Simulation summary

[r²SCAN] Na2NpO3 [C2/m]: hole effective mass along the a axis = 21 m₀
[r²SCAN] Zn3In2O6 [P2_1/m]: hole effective mass along the a axis = 1.6 m₀, effective hole mass parallel to b = 1.6 m₀, hole effective mass m_h* normal to the (001) plane = 5.7 m₀
[r²SCAN] K2AgNbO4 [I-4]: hole eff. mass (ab plane) = 5.4 m₀, hole eff. mass (c direction) = 2.1 m₀
[r²SCAN] Rb3La2InO6 [C2/m]: hole effective mass at 4° from the a axis = 2.0 m₀, effective hole mass parallel to b = 2.5 m₀, hole effective mass at 4° from the normal to the ab plane = 7.7 m₀
[r²SCAN+rVV10] Fr3PtH5 [P4/mbm]: hole eff. mass (ab plane) = 0.59 m₀, hole eff. mass (c direction) = 0.66 m₀
[r²SCAN] LaLu3S6 [P2_1/m]: hole effective mass at 4° from [10−1] = 0.32 m₀, effective hole mass parallel to b = 1.1 m₀, hole effective mass at 6° from [101] = 1.6 m₀
[r²SCAN+U] Mn8O21 [P-1]: hole effective mass at 19° from [1−11] = 1.8 m₀, hole effective mass at 24° from [11−1] = 4.0 m₀
[r²SCAN+rVV10] CsPaSb2 [R-3m]: hole eff. mass (ab plane) = 1.1 m₀, hole eff. mass (c direction) = 2.8 m₀
[r²SCAN] La2MgZrO6 [R-3]: hole eff. mass (ab plane) = 3.4 m₀, hole eff. mass (c direction) = 1.0 m₀
[r²SCAN+U+rVV10] TlZnCrCl6 [P312]: hole eff. mass (ab plane) = 2.0 m₀, hole eff. mass (c direction) = 0.83 m₀
[r²SCAN+rVV10] Rb2UO2Se2 [C2/m]: valence-band hole effective mass at an angle of 3° to c = 2.8 m₀, hole effective mass at 3° from the normal to the bc plane = 5.4 m₀, effective hole mass parallel to b = 5.5 m₀
[r²SCAN+rVV10] RaRuCl6 [C2/c]: hole eff. mass (c direction) = 2.5 m₀, effective hole mass parallel to b = 4.8 m₀
[r²SCAN+U] MnV3(PO4)6 [P1]: m_h* (2° from b) = 19 m₀
[r²SCAN] LiPr(CO3)2 [C2/c]: hole effective mass along the a axis = 2.2 m₀, hole effective mass m_h* normal to the (001) plane = 9.4 m₀, effective hole mass parallel to b = 11 m₀
[r²SCAN+rVV10] KPaI6 [C2/m]: effective hole mass parallel to b = 0.75 m₀, hole effective mass at 13° from the normal to the ab plane = 1.5 m₀, hole effective mass at 13° from the a axis = 3.3 m₀
[r²SCAN+rVV10] SmHoNCl3 [C2/m]: effective hole mass parallel to b = 0.75 m₀